DFT results

A (100) slab of terbium nickel germanide TbNiGe (space group Pnma) (slab: large) was studied in RPBE, where its RPBE Ead(CO) equals -1.20 eV.